## Ru$_2$Ir$_3$Co in Amm2, +1% uniaxial strain along [100]
PBEsol results
magnetization M: 0.15 μB/atom

## Sr$_4$P$_3$ in I$\bar{4}$3d
r²SCAN+rVV10 results
shear elastic modulus: 24.3 GPa
Young's modulus: 61.8 GPa
Poisson coefficient: 0.27
ρ: 3.76 g/cm^3
bulk modulus: 44.9 GPa
elastic anisotropy (universal index): 0.47

## chalcopyrite MgSiP$_2$, -1% uniaxial strain along [110]
AM05 results
E$_{strain}$: 0.474 meV/atom
uniaxial tensile stress (negative in compression): -0.724 GPa

## C2/m As2Te3(001) on Pnma CaH2(001)
r²SCAN+rVV10 with HSE06 band edges results
barrier height for holes going from the film to the substrate: 1.13 eV
barrier height for electrons going from the substrate to the film: -2.33 eV

## V$_{12}$MnGe$_3$ in Pmmm
r²SCAN results
elongation ratio of the Wulff shape: 1.03
ECS flatness: 1
Wulff-shape surface energy Σγ_hkl A$_{hkl}$/ΣA_hkl: 2.43 J m-2
formation energy of a 5 nm nanoparticle: -0.063 eV/atom
sphericity of the equilibrium crystal shape: 0.97

## Sc$_3$RhGa$_3$Si$_2$ in P$\bar{6}$2m
r²SCAN results
L*: 75
CIE 1976 a* coordinate: 6
color parameter b*: -5
C* (CIELAB color): 8

## CrNiAs in P-62m
r²SCAN results
unsigned quadrupole coupling constant (QCC) of Ni: 3.68 MHz
frequency of the uppermost Ni NQR line: 1.85 MHz

## VFeO$_3$ in R3c
r²SCAN results
ρ: 5.136 g/cm^3
mean nearest-neighbor separation: 1.951 Å
lattice constant a: 5.046 Å
unit-cell parameter c: 13.62 Å
mean Fe–neighbor distance (6 nearest neighbors): 2.069 Å
mean V–neighbor distance (6 nearest neighbors): 1.982 Å

## 2H-WTe$_2$
B3PW91 results
calculated E$_{gap}$: 1.71 eV
expt.: WTe2 (1T', 6-layer polytype): band gap 0.06 eV (quantum spin Hall monolayer on bilayer graphene/6H-SiC, scanning tunneling spectroscopy)

## Ba2Zn2(PO4)2(TeO3) in P21/c
r²SCAN results
remark: without LO-TO splitting
highest phonon wavenumber at q = 0 (without LO–TO splitting): 1099 cm⁻¹

## Zr$_3$Rh in P4/mmm
r²SCAN results
N_4d(E$_F$) of Zr in states/(eV·Zr atom): 0.86
N_4d(E$_F$) of Rh in states/(eV·Rh atom): 0.66

## LaRh$_2$SnP in P4/nmm
r²SCAN results
bulk modulus B$_0$: 128 GPa

## Ru$_2$NiCuAl$_2$ in P4mm, neutral v$_\text{Ru}$ (next to 8 Al, 1 Ni and 5 Ru), 24-atom cell, from the pure elements
r²SCAN results
formation energy E$_f$: 1.36 eV

## InAl2Sb3 in Cc, at 300 K
r²SCAN+rVV10 results
κ$_{lat}$: 15 W m⁻¹ K⁻¹
lattice thermal conductivity κ$_{pure}$ of isotopically pure material: 16 W m⁻¹ K⁻¹
κ$_{lat}$ (grain size 100 nm): 4.7 W m⁻¹ K⁻¹
lattice thermal diffusivity: 12 mm²/s
constant-volume heat capacity: 1.25 MJ/(m³ K)
heat-capacity-weighted mean anharmonic linewidth relative to frequency (%): 0.44

## Mo2O2(PO4)(P2O7) in P21/c
r²SCAN+U shifted to the HSE06 gap results
calculated onset energy in excess of the band gap E$_g$: 0.08 eV
threshold energy for direct absorption of 10 per micrometer: 3.36 eV
direct absorption coefficient at 589 nm: 0.043 per μm
maximum theoretical PV efficiency for a 0.5-micrometer-thick absorber (direct absorption only): 12.6 %

## BiXeF$_7$ in P2$_1$/c
r²SCAN+rVV10 results
convex hull distance ΔE$_{hull}$: 51 meV/atom
cohesive energy of the solid: 2.54 eV/atom
ρ: 5.20 g/cm^3
DFT+SOC formation energy: -1.516 eV/atom

## ordered Sc$_{0.5}$In$_{0.5}$N in R$\bar{3}$m
PET-MAD-S 1.6 (machine-learned potential) results
formation energy: -1.08 eV/atom

## V$_4$FeIr$_5$ in P4/mmm
r²SCAN results
EFG asymmetry (Fe): 0.98

## delafossite CuGaO2 in R-3m, Ru substituting for Ga, 25% Ru
PBEsol+DMFT results
largest persistent d-electron local moment in the paramagnet: 0.927 μB
largest instantaneous d-electron local moment: 1.349 μB

## orthorhombic KH₂NiPO₅ in No. 31, (1 0 0) slab, 8.3 Å film
HSE06 results
surface electron affinity: 2.36 eV

## Ca2LaZn3 in Cmmm
r²SCAN results
L*: 83
CIE 1976 a* coordinate: -4
color parameter b*: 4
C* (CIELAB color): 6

## Ru2AlP in Cmcm
SOGGA results
average DOS within approximately ±0.2 eV of the Fermi level: 0.358 states/eV per atom

## CaCuAg in P-6m2
r²SCAN results
N_3d(E$_F$) of Ca in states/(eV·Ca atom): 0.34
N_3d(E$_F$) of Cu in states/(eV·Cu atom): 0.055
N_4d(E$_F$) of Ag in states/(eV·Ag atom): 0.032

## Ni$_2$Pt$_7$ in P$\bar{3}$1m, (10$\bar{1}$1) face, terminated by NiPt$_2$ over 3 Pt
r²SCAN results
E$_{surf}$: 2.07 J m-2

## largely disordered NbRh deposited on amorphous Al$_2$O$_3$, with 4.5 interfacial O atoms per nm²
r²SCAN results
remark: a learned potential made the glass; this method failed its lab check
Φ$_m$,eff: 4.370 eV

## antifluorite Li$_2$O, -0.5% uniaxial strain along [001]
r²SCAN results
E$_{strain}$: 0.230 meV/atom
uniaxial tensile stress (negative in compression): -0.917 GPa

## Cd2Sn2Sb3P in C2, (100) surface, ending in half a plane of Sb over Sn
r²SCAN+rVV10 results
E$_{surf}$: 0.58 J m-2

## CaBi$_2$ZrO$_6$ in R$\bar{3}$
r²SCAN results
lowest optical phonon frequency at Γ (imaginary shown as negative): 72.44 cm⁻¹

## fergusonite YNbO4 in C2/c, Mg on Y's site, in the growth that favours it most
r²SCAN with HSE06 band edges results
formation energy in the -1 charge state with the Fermi level at the valence band maximum: 3.39 eV

## Ca$_3$Ir$_2$As$_4$ in C2/m
r²SCAN results
⟨q$_{Bader}$⟩(Ca): 1.42 e
⟨q$_{Bader}$⟩(Ir): -0.71 e
⟨q$_{Bader}$⟩(As): -0.71 e

## SrCaMg4O6 in C2/m, +1.5% biaxial strain in the (001) plane, other dimensions held
rigid-ion Morse (force field) results
E$_{strain}$: 4.847 meV/atom
half-trace of the in-plane stress tensor (compression negative): 4.166 GPa

## Ni$_3$(AsO$_4$)$_2$ in P$\bar{1}$
r²SCAN+U results
square root of the a-axis mean-square displacement of Ni at 298 K: 0.072 Å
rms displacement u$_{rms}$ of Ni along [010] at T = 298 K: 0.073 Å
Ni c-axis RMS displacement at 298 K: 0.082 Å
square root of the a-axis mean-square displacement of As at 298 K: 0.060 Å
rms displacement u$_{rms}$ of As along [010] at T = 298 K: 0.060 Å
As c-axis RMS displacement at 298 K: 0.065 Å